Calculated properties

1. Zr8O3N2 (C2/m, #12): DFT-r2SCAN cell volume 386.1 Å³, number of atoms in the cell 26
2. TaSi (Immm): DFT-r2SCAN cell volume 131.0 Å³, number of atoms in the cell 8